As2 La6 N1 (P21/c, monoclinic) | r2SCAN+rVV10 | field gradient's asymmetry (As): 0.40 | field gradient's asymmetry (N): 0.73
Pd4Pt3Ag intermetallic (C2/m, monoclinic) | r2SCAN | field gradient's asymmetry (Ag): 0.18
CrCoPt2 (P4/mmm) | r2SCAN | field gradient's asymmetry (Cr): 0.00 | field gradient Vzz (Co): -2.02 ×10²¹ V/m² | field gradient's asymmetry (Co): 0.00
Au2HfIn intermetallic (P4/mmm, tetragonal) | r2SCAN | field gradient's asymmetry (Hf): 0.00 | field gradient Vzz (In): -3.55 ×10²¹ V/m² | field gradient's asymmetry (In): 0.00
EuAuAs (europium gold arsenide) (P63/mmc, hexagonal) | r2SCAN | field gradient's asymmetry (Eu): 0.00 | field gradient Vzz (As): -16.7 ×10²¹ V/m² | field gradient's asymmetry (As): 0.00
LiCe2CuO2Te2 (P-4m2) | r2SCAN | field gradient's asymmetry (Te): 0.47
LiNbF6 (lithium niobium fluoride) (R-3, rhombohedral) | r2SCAN | field gradient's asymmetry (F): 0.09
HfNi5Pt6 intermetallic (Cmmm, orthorhombic) | r2SCAN | field gradient's asymmetry (Hf): 0.60
Sr6GaAl (I4/mmm) | r2SCAN | field gradient's asymmetry (Ga): 0.00 | field gradient's asymmetry (Al): 0.00
NiPdZnAl intermetallic (P4mm, tetragonal) | r2SCAN | field gradient's asymmetry (Zn): 0.00 | quadrupole coupling size (Zn): 1.82 MHz | highest NQR line (Zn): 0.546 MHz | field gradient Vzz (Al): -0.02 ×10²¹ V/m²
Mn2NiPt9 intermetallic (P4/mmm, tetragonal) | r2SCAN | field gradient's asymmetry (Mn): 0.00
Fr2ZnFe(CN)6 (Fm-3m) | r2SCAN | field gradient's asymmetry (N): 0.00 | quadrupole coupling size (N): 2.73 MHz | highest NQR line (N): 2.05 MHz
SrCa2Ga6 intermetallic (P6/mmm, hexagonal) | r2SCAN | field gradient's asymmetry (Ga): 0.37 | quadrupole coupling size (Ga): 19.6 MHz | highest NQR line (Ga): 10.0 MHz
Al2 Fe1 Pd1 Pt2 Ti2 (P-4m2, tetragonal) | r2SCAN | field gradient's asymmetry (Pd): 0.00 | quadrupole coupling size (Pd): 15.0 MHz | highest NQR line (Pd): 4.49 MHz | field gradient Vzz (Al): -0.21 ×10²¹ V/m² | field gradient's asymmetry (Al): 0.03 | quadrupole coupling size (Al): 0.759 MHz
CH6Cl5Hg2N3 (C2221, orthorhombic) | r2SCAN+rVV10 | field gradient's asymmetry (C): 0.05
SrCaZn2Sn2 intermetallic (P-3m1, trigonal) | r2SCAN | field gradient's asymmetry (Zn): 0.00 | quadrupole coupling size (Zn): 28.9 MHz | highest NQR line (Zn): 8.66 MHz | field gradient Vzz (Sn): -4.30 ×10²¹ V/m² | field gradient's asymmetry (Sn): 0.00
Au1 Bi1 C2 Ti4 (P-6m2, hexagonal) | r2SCAN | field gradient's asymmetry (C): 0.00 | field gradient Vzz (Bi): -61.6 ×10²¹ V/m² | field gradient's asymmetry (Bi): 0.00 | quadrupole coupling size (Bi): 628 MHz | highest NQR line (Bi): 105 MHz
B3 N6 Na1 Sr4 (Im-3m, cubic) | r2SCAN | field gradient's asymmetry (B): 0.00 | quadrupole coupling size (B): 3.50 MHz | highest NQR line (B): 1.75 MHz | field gradient Vzz (N): -1.13 ×10²¹ V/m² | field gradient's asymmetry (N): 0.00 | quadrupole coupling size (N): 0.557 MHz
MoNiPt2 (I4/mmm) | r2SCAN | field gradient's asymmetry (Mo): 0.00 | field gradient Vzz (Ni): -2.16 ×10²¹ V/m² | field gradient's asymmetry (Ni): 0.00
Cs2OsO2F4 (I4/mmm) | r2SCAN | field gradient's asymmetry (Cs): 0.00 | highest NQR line (Cs): 0.004 MHz | field gradient Vzz (O): -7.96 ×10²¹ V/m² | field gradient's asymmetry (O): 0.00
CoIrPt intermetallic (I4mm, tetragonal) | r2SCAN | field gradient's asymmetry (Co): 0.00
Ba4 K1 O12 Sb3 (Im-3m, cubic) | r2SCAN | field gradient's asymmetry (Sb): 0.00 | quadrupole coupling size (Sb): 497 MHz | highest NQR line (Sb): 149 MHz
Ba2RhPtGe (barium rhodium platinum germanide) (P4/nmm, tetragonal) | r2SCAN | field gradient's asymmetry (Rh): 0.00 | field gradient Vzz (Ge): -1.26 ×10²¹ V/m² | field gradient's asymmetry (Ge): 0.00 | quadrupole coupling size (Ge): 5.97 MHz | highest NQR line (Ge): 0.994 MHz
MnCr2Se4 (manganese chromium selenide) (Fd-3m, cubic) | r2SCAN | field gradient's asymmetry (Se): 0.00